Calculated properties

Crystal	Space group	Theory	Magnetisation [T]
CuZn2Ta2O8	C2/c	r2SCAN meta-GGA	0.080